Al4FeHfIn (space group #123) | r2SCAN meta-GGA | net spin moment: 0.00 μB per atom
CsCl-type MgSc | r2SCAN meta-GGA | electron-phonon coupling constant λ: 0.316 | electron mean free path at 300 K: 5.409 nm
MoNbO6Sr2 (space group #87) | r2SCAN meta-GGA | crystallographic density Dx: 5.89 g/cm3 | decomposition energy ΔEd (compound minus competing phases): -1 meV atom⁻¹ | crystal binding energy relative to isolated atoms: 6.19 eV atom⁻¹
BaBe3O4 (space group #190) | r2SCAN meta-GGA | computed direct band gap: 4.87 eV